First-principles data

r2SCAN+rVV10 predicts that Bi2Ca4N in I4/mmm has a theoretical band gap of 0.00 eV. r2SCAN+rVV10 predicts that Pd2TaTe3 in P21/m has a theoretical band gap of 0.00 eV. GGA-PBEsol gives S2Sc3Si in Immm a theoretical band gap of 0.00 eV. r2SCAN+U predicts that Ca4FeNi11O16 in P-1 has a theoretical band gap of 2.52 eV. SCAN+rVV10 gives Ca4LiN6P3 in Im-3m (on the lattice of LiCa4B3N6) a theoretical band gap of 0.00 eV. r2SCAN0 predicts that Al2AsB3P4 in R3m has a theoretical band gap of 2.06 eV. HSE gives PaRb3S6Sn2 in C2/m a theoretical band gap of 2.07 eV. HSE gives MgZnS2 in P3m1 a theoretical band gap of 3.67 eV. HSE gives La2MgO6Si in I4/m (-2.4% biaxial strain in the (001) plane) a theoretical band gap of 4.51 eV. HSE gives CrGaIrRu in F-43m a theoretical band gap of 0.39 eV. GGA-PBEsol gives the Ag4Sn (110) surface in I4/m (9.2 Å film) a theoretical band gap of 0.00 eV. DFT-LDA gives the InZnZr2 (100) surface in I4/mmm (6.5 Å film) a theoretical band gap of 0.00 eV.